Computed values

[LDA] Cs2SnCl2I2 (I4/mmm): V/N = 38.6 Å³ per atom